Within r2SCAN, Pd2Si (Fm-3m) (remark: without LO-TO splitting) is found to have a highest phonon wavenumber at q = 0 (without LO–TO splitting) of 317 1/cm.

InGa3O6 (P-1) was studied in r2SCAN, where its rms vibrational amplitude of O in the a direction at 298 K equals 0.070 Å, its rms vibrational amplitude of O in the b direction at 298 K equals 0.080 Å and its rms displacement of O along c at 298 K equals 0.076 Å.

Within r²SCAN with HSE06 band edges, V_Ga in rhombohedral perovskite LaGaO3 (remark: further charges may be stable) is found to have an unpaired electron number in the q = +2 state of 1, an unpaired electron number in the q = +1 state of 0.00, an unpaired electron number in the q = -2 state of 1 and an unpaired electron number in the q = -3 state of 0.00.

Within r²SCAN + spin-orbit coupling, positive charge carriers (holes) in Cu2In2Te3S (C2) (remark: The undoped crystal's own electrons and holes change the coefficient by 10 μV/K or more up to 10¹⁸ per cm³ at 600 K and up to 10¹⁹ at 900 K, and the second set's often at heavier doping and lower temperature too. Those values, of which some even have their sign reversed, hang on the gap, and on giving electrons and holes the same relaxation time. r2SCAN usually makes a gap too narrow. HSE06 gives these bands a gap of 0.85 eV) is found to have a S at carrier concentration 1e+18 cm⁻³ and T = 300 K of 453 μV K⁻¹, a S at carrier concentration 1e+19 cm⁻³ and T = 300 K of 267 μV K⁻¹, a S at carrier concentration 1e+20 cm⁻³ and T = 300 K of 119 μV K⁻¹ and a S at carrier concentration 1e+21 cm⁻³ and T = 300 K of 46 μV K⁻¹.

O_i in ordered Sn0.25Ge0.75O2 (Immm) was studied in r²SCAN with HSE06 band edges, where its unpaired electron number in the q = +1 state equals 1, its unpaired electron number in the q = 0 state equals 0.00 and its unpaired electron number in the q = -2 state equals 0.00.

Within r²SCAN+rVV10, the Pt (111)/InN (0001)A interface is found to have a shortest interfacial contact distance of 1.96 Å and an interfacial dipole of 0.75 eV.

CuAl3As2Se2 (P-4m2) was studied in LC-ωPBE, where its theoretical direct band gap equals 6.715 eV.

Zr3Ti6CN2 (C2/m) was studied in LDA, where its theoretical band gap equals 0.00 eV.

Within PBEsol, NaBa2PtO6 (P4/mmm) is found to have a heat of formation of -1.34 eV/atom.

Within r2SCAN, Y2Ni2Cu (C2/c) is found to have a zz component of the Y electric-field-gradient tensor in its principal axis system of 5.75 ×10²¹ V/m², a η_Q(Y) of 0.36, a zz component of the Ni electric-field-gradient tensor in its principal axis system of 4.86 ×10²¹ V/m², a η_Q(Ni) of 0.43, a magnitude of C_Q(Ni) of 19.0 MHz and a position of the highest-frequency peak in the nickel NQR spectrum of 9.81 MHz.

Within AM05, Y_La in LaPtBN (P4/nmm) (1 in 8) is found to have an average DOS within approximately ±0.4 eV of the Fermi level of 0.303 states/eV per atom.

Positive charge carriers (holes) in Sr(SCN)2 (C2/c) was studied in HSE06 + spin-orbit coupling, where its maximum PF/τ at room temperature equals 13 ×10¹⁰ W/(m K² s), its maximum PF/τ at 600 K equals 21 ×10¹⁰ W/(m K² s) and its maximum PF/τ at 900 K equals 24 ×10¹⁰ W/(m K² s).

Within HSE06, In2OTe2 (I4_1md) is found to have a heat of formation of -0.58 eV/atom.

Positive charge carriers (holes) in RbTbS2 (R-3m) was studied in r²SCAN + spin-orbit coupling, where its S at carrier concentration 1e+18 cm⁻³ and T = 900 K equals 719 μV K⁻¹, its S at carrier concentration 1e+19 cm⁻³ and T = 900 K equals 522 μV K⁻¹, its S at carrier concentration 1e+20 cm⁻³ and T = 900 K equals 328 μV K⁻¹ and its S at carrier concentration 1e+21 cm⁻³ and T = 900 K equals 166 μV K⁻¹.

Zn2Ga2S5 (P-3m1) was studied in r²SCAN+D3(BJ), where its mean atomic volume equals 19.1 Å³/atom.

Within r²SCAN+rVV10, Ag2PoSe3 (C2/c) is found to have an Ag–Se nearest-neighbor distance of 2.81 Å and a Po–Se nearest-neighbor distance of 2.87 Å.

Within HSE06 + spin-orbit coupling, InAlAs (In content 12.5%)/In0.875Ga0.125As0.125P0.875 (substrate: GaAs(001)) is found to have a barrier height for electrons going from In0.125Al0.875As to In0.875Ga0.125As0.125P0.875 of -0.368 eV, a barrier height for holes going from In0.125Al0.875As to In0.875Ga0.125As0.125P0.875 of -0.166 eV, a theoretical E_g(In0.125Al0.875As) of 1.869 eV and a theoretical E_g(In0.875Ga0.125As0.125P0.875) of 1.335 eV.

Within r2SCAN, CaLa14Al (P4/mmm) (remark: metallic, and in good metals electrons carry most of the heat) is found to have a K/μ of 1.48, a speed of sound (longitudinal) of 2.76 km s⁻¹, a transverse speed of sound of 1.65 km s⁻¹, an average acoustic velocity of 1.82 km s⁻¹, a characteristic Debye temperature Θ of 164 K and a κ_min of 0.31 W/m-K.

Within r²SCAN+rVV10, the YMg (110)/cubic BN (110) interface is found to have a shortest interfacial contact distance of 2.14 Å and an interfacial dipole of -0.907 eV.

Within r2SCAN, KRhP4O12 (C2/m) is found to have a ⟨V_Bader⟩(K) of 20.4 Å3, a ⟨V_Bader⟩(Rh) of 11.7 Å3, a ⟨V_Bader⟩(P) of 2.9 Å3 and a ⟨V_Bader⟩(O) of 16.1 Å3.

Within r2SCAN, Hf3Au2Ga4 (C2/m) is found to have a Hf 5d projected DOS at the Fermi level (states/eV per Hf atom) of 0.81, an Au 5d projected DOS at the Fermi level (states/eV per Au atom) of 0.12, a Ga 4s projected DOS at the Fermi level (states/eV per Ga atom) of 0.012 and a Ga 4p projected DOS at the Fermi level (states/eV per Ga atom) of 0.17.

MoInOF2 (P4/mmm) was studied in r2SCAN, where its a-axis lattice constant equals 4.367 Å, its c lattice constant equals 3.834 Å, its volumetric mass density equals 6.012 g/cm³ and its mean distance to the closest neighbouring atom equals 2.221 Å.

Within r²SCAN+rVV10, Ru(CO)3(BF4)2·3H2O (R-3) is found to have a H–O nearest-neighbor distance of 0.98 Å, a C–O nearest-neighbor distance of 1.13 Å, a B–F nearest-neighbor distance of 1.38 Å and a Ru–C nearest-neighbor distance of 1.89 Å.

Within r²SCAN+rVV10, Zn0.55Al0.26In0.13Si0.06O1.255 glass (remark: a learned potential made the glass; this method failed its lab check; its conductivities tend to be low) is found to have an Allen-Feldman thermal conductivity at 100 K of 0.410 W/m-K, an Allen-Feldman thermal conductivity at 150 K of 0.540 W/m-K, an Allen-Feldman thermal conductivity at 200 K of 0.630 W/m-K, an Allen-Feldman thermal conductivity at 250 K of 0.693 W/m-K, an Allen-Feldman thermal conductivity at 400 K of 0.793 W/m-K and an Allen-Feldman thermal conductivity at 500 K of 0.824 W/m-K.